PBEsol+SOC predicts that RbCeS2 in R-3m has a net magnetic moment of 0.96 μB per formula unit. DFT (r2SCAN) predicts that Mg3Mo2B6 in Cmmm has a net moment per formula unit of 0.00 μB. BEEF-vdW predicts that GdTaO4 in P2/c (remark: other calculations of this phase find no net moment) has a total spin moment per formula unit of 7.00 μB. DFT (r2SCAN) gives SmSbTe in P4/nmm (remark: other calculations of this phase find no net moment) a magnetic moment of 5.22 μB per formula unit. r2SCAN+rVV10 predicts that Ga2O(CN2)2 in Cm has a total magnetic moment per formula unit of 0.00 μB. DFT (r2SCAN) predicts that ScRh6P4 in P-6 has a total spin moment of 0.00 μB/formula unit. DFT (r2SCAN) predicts that RaAu2S2 in I4_1/amd has a total magnetic moment of 0.00 μB/formula unit. DFT-PBEsol predicts that Mn5CoZn4 in P4/mmm (remark: another spin order may be lower) has a magnetic moment of 16.04 μB/formula unit. DFT-PBEsol predicts that HfTi2MoO8 in Imm2 (remark: another spin order may be lower) has a total magnetic moment of 2.00 μB/formula unit. r2SCAN+rVV10 predicts that Mn2TaS6 in C2/m has a net magnetic moment of 0.00 μB per formula unit. DFT (r2SCAN) gives spiroffite (Mn2Te3O8) a magnetic moment of 0.00 μB/formula unit. AM05 predicts that CrPtPdNi in Cmmm (remark: another spin order may be lower) has a magnetic moment per formula unit of 2.32 μB. OFR2 gives BaErB2O6 in R-3 (remark: another spin order may be lower) a magnetic moment of 4.0 μB per formula unit. r2SCAN+U gives CsUF6 in R-3 a net magnetisation of 1.00 μB per formula unit. DFT (r2SCAN) predicts that MnSn3S6 in P2_1/m has a total magnetic moment of 0.00 μB per formula unit. hybrid DFT (HSE06) gives YNbO4 in P2/c a total magnetic moment per formula unit of 0.00 μB. DFT-PBEsol predicts that tetragonal Heusler FeRh2Sn has a total spin moment of 3.80 μB per formula unit. DFT (r2SCAN) gives Ti6InBi in Amm2 a magnetic moment per formula unit of 0.00 μB. DFT-PBEsol gives HoNiBi in F-43m (remark: other calculations of this phase find no net moment) a M_tot per f.u. of 3.81 Bohr magnetons. r2SCANh gives Cd2Sn2Sb3P in C2 a net magnetic moment of 0.00 μB per formula unit. DFT (r2SCAN) gives Sr3Ga2O6 in Cmce a magnetic moment per formula unit of 0.00 μB. DFT (LDA) predicts that NpNi2Si2 in I4/mmm (remark: not the ground state) has a magnetic moment of 3.35 μB/formula unit. DFT (r2SCAN) gives CuV2Te2O10 in P-1 a magnetic moment of 0.00 μB per formula unit. r2SCAN+U predicts that GaVO2 in C2/m has a total spin moment of 0.00 μB/formula unit.